{"compound": "Al2NP", "space_group": "P3m1", "method": "PET-OMat-S (machine-learned potential)", "unit cell volume (Z = 1) [Å³]": 61.00}